Task: estimate the r2SCAN meta-GGA result for LiCe2NiS5 (space group Cmc2_1).
Answer: nearest-neighbour Ni–S distance 2.20 Å, nearest-neighbour Li–S distance 2.46 Å and nearest-neighbour Ce–S distance 2.82 Å

Q: What does r2SCAN+rVV10 give for In5IBr4 (space group C2/m)?
A: The nearest-neighbour In–Br distance is 2.98 Å and the nearest-neighbour In–I distance is 3.32 Å.

Task: estimate the r2SCAN+U+rVV10 result for Na3MnIn3Cl8 (space group R-3m).
Answer: nearest-neighbour Mn–Cl distance 2.57 Å, nearest-neighbour Na–Cl distance 2.76 Å and nearest-neighbour In–Cl distance 3.15 Å

Q: What does r2SCAN+U give for Na2InVF6 (space group P1)?
A: The nearest-neighbour V–F distance is 1.93 Å, the nearest-neighbour Na–F distance is 2.25 Å and the nearest-neighbour In–F distance is 2.44 Å.

Q: What does r2SCAN meta-GGA give for Mg2Pd3Ag (space group P-3m1)?
A: The nearest-neighbour Mg–Pd distance is 2.68 Å and the nearest-neighbour Pd–Ag distance is 2.74 Å.

Q: What does r2SCAN meta-GGA give for Li3Rh2Ga3 (space group R3m)?
A: The nearest-neighbour Li–Ga distance is 2.50 Å, the nearest-neighbour Rh–Ga distance is 2.53 Å and the distance between nearest lithium atoms is 2.57 Å.

Task: estimate the r2SCAN+rVV10 result for Gd2Te3 (space group Pnma).
Answer: nearest-neighbour Gd–Te distance 3.12 Å

Q: What does r2SCAN meta-GGA give for La2Zn4Ga3Ge (space group P-4m2)?
A: The nearest-neighbour Zn–Ga distance is 2.46 Å, the nearest-neighbour Zn–Ge distance is 2.57 Å and the nearest-neighbour La–Ga distance is 3.30 Å.